| Compound | Theory | Remark | Result |
|---|---|---|---|
| tetragonal GeO2(110)/ThO2(110) | r2SCAN+rVV10 | - | interfacial work of separation 0.45 J/m^2; smallest cross-interface atomic separation 2.71 angstrom; interface dipole Δ 0.55 eV |
| SrSi6N8(010)/Li2Te(111) | r2SCAN+rVV10 | - | interfacial work of separation 0.720 J/m^2; smallest cross-interface atomic separation 1.89 angstrom; interface dipole Δ 3.11 eV |
| Hf3AlN(001)/cubic CdSe(110) | r2SCAN+rVV10 | this method failed a lab check: work of separation | interfacial work of separation 1.83 J/m^2 |
| MoSe2(0001)/NiPS3(001) | r2SCAN+rVV10 | - | interfacial work of separation 0.328 J/m^2; smallest cross-interface atomic separation 3.71 angstrom; interface dipole Δ 0.126 eV |
| In(101)/YScO3(001) | r2SCAN+rVV10 | this method failed a lab check: work of separation | interfacial work of separation 0.901 J/m^2 |
| hexagonal MoS2(0001)/CsF(100) | r2SCAN+rVV10 | - | interfacial work of separation 0.219 J/m^2; smallest cross-interface atomic separation 3.66 angstrom; interface dipole Δ 0.0646 eV |
| Im-3m Fe(110) on Fd-3m MgAl2O4(110) | r2SCAN+rVV10 | this method failed a lab check: work of separation | interfacial work of separation 1.61 J/m^2 |
| Cu2GeTe3(010)/BaAgP(10-12) | r2SCAN+rVV10 | this method failed a lab check: work of separation | interfacial work of separation 1.08 J/m^2 |
| hexagonal NbN(10-10)/YMg(110), fit 3 | r2SCAN+rVV10 | - | interfacial work of separation 2.76 J/m^2; smallest cross-interface atomic separation 2.08 angstrom; contact potential difference 1.79 eV |
| ScAl3(110)/CuGaS2(101) | r2SCAN+rVV10 | this method failed a lab check: work of separation | interfacial work of separation 1.71 J/m^2 |
| GdTaO4(010)/hexagonal CdSe(11-20) | r2SCAN+rVV10 | - | interfacial work of separation 0.630 J/m^2; smallest cross-interface atomic separation 2.35 angstrom; interface dipole Δ -0.342 eV |
| rhombohedral Al2O3(01-12)/MgTa2O6(101) | r2SCAN+rVV10 | - | interfacial work of separation 1.65 J/m^2; smallest cross-interface atomic separation 1.77 angstrom; interface dipole Δ -1.30 eV |
| Fm-3m Na2O(111) on P42/mnm SnO2(100) | r2SCAN+rVV10 | - | interfacial work of separation 0.686 J/m^2; smallest cross-interface atomic separation 2.26 angstrom; interface dipole Δ -2.99 eV |
| R-3m Bi(0001) on P63/mmc MoS2(0001) | r2SCAN+rVV10 | this method failed a lab check: work of separation | interfacial work of separation 0.31 J/m^2 |
| Au(111)/Al2Ge2O7(11-1) | r2SCAN+rVV10 | this method failed a lab check: work of separation | interfacial work of separation 0.53 J/m^2 |
| Pt3Si(110)/CaIn2P2(0001) | r2SCAN+rVV10 | this method failed a lab check: work of separation | interfacial work of separation 2.64 J/m^2 |
| LaMg(111)/Zr3GeO8(101) | r2SCAN+rVV10 | this method failed a lab check: work of separation | interfacial work of separation 2.06 J/m^2 |
| ScRh3(100)/ThSe(100), fit 2 | r2SCAN+rVV10 | - | interfacial work of separation 3.57 J/m^2; smallest cross-interface atomic separation 2.39 angstrom; contact potential difference 2.27 eV |
| SrH2(001)/LaCuO2(01-12) | r2SCAN+rVV10 | - | interfacial work of separation 1.18 J/m^2; smallest cross-interface atomic separation 2.44 angstrom; interface dipole Δ -0.422 eV |
| Ni(111) on Ni2Si(210) (Co2Si structure) | r2SCAN+rVV10 | this method failed its lab check | interfacial work of separation 4.36 J/m^2; min(W_sep, 2γ_metal) 4.36 J/m^2; Young's contact angle 40 degrees |
| Ga(010) on TaN(10−10) (tungsten carbide structure) | r2SCAN+rVV10 | - | interfacial work of separation 1.25 J/m^2; min(W_sep, 2γ_metal) 1.25 J/m^2; Young's contact angle 93 degrees; interfacial distance 1.96 angstrom |
| ZnAl2Se4(100)/CaNb2O6(100) | r2SCAN+rVV10 | - | interfacial work of separation 0.24 J/m^2; smallest cross-interface atomic separation 3.16 angstrom; interface dipole Δ 0.68 eV |
| Ti(10-10)/Cu3PSe4(010) | r2SCAN+rVV10 | this method failed a lab check: work of separation | interfacial work of separation 3.81 J/m^2 |
| P-31m BaSb2O6(10-12) on Cmce Bi2TeO6(010) | r2SCAN+rVV10 | - | interfacial work of separation 1.50 J/m^2; smallest cross-interface atomic separation 2.04 angstrom; interface dipole Δ -0.37 eV |
| Os(0001)/tetragonal HfO2(101) | r2SCAN+rVV10 | this method failed a lab check: work of separation | interfacial work of separation 1.53 J/m^2 |
| fluorite-structured BaF2(111)/Au(111) interface | r2SCAN+rVV10 | this method failed a lab check: a work of adhesion's change between two substrates | interfacial work of separation 0.45 J/m^2; min(W_sep, 2γ_metal) 0.45 J/m^2; Young's contact angle 129 degrees |
| YSF(10-10)/Ge(110) | r2SCAN+rVV10 | - | interfacial work of separation 0.789 J/m^2; smallest cross-interface atomic separation 2.30 angstrom; interface dipole Δ -0.0254 eV |
| NdMg2(110)/Nb5Se4(100) | r2SCAN+rVV10 | - | interfacial work of separation 1.38 J/m^2; smallest cross-interface atomic separation 2.61 angstrom; contact potential difference -0.44 eV |
| V2O5(001)/ScVO4(100) | r2SCAN+rVV10 | - | interfacial work of separation 0.47 J/m^2; smallest cross-interface atomic separation 2.39 angstrom; interface dipole Δ -0.73 eV |
| Pnma TiSi(110) on F-43m TmNiSb(110) | r2SCAN+rVV10 | this method failed a lab check: work of separation | interfacial work of separation 2.27 J/m^2 |
| Pm-3m Ti3AlC(110) on Pmc21 AlInN2(100) [wurtzite (11-20)] | r2SCAN+rVV10 | this method failed a lab check: work of separation | interfacial work of separation 4.03 J/m^2 |
| Tl2O(0001)/MgPdF6(0001) | r2SCAN+rVV10 | - | interfacial work of separation 1.32 J/m^2; smallest cross-interface atomic separation 2.13 angstrom; interface dipole Δ -4.12 eV |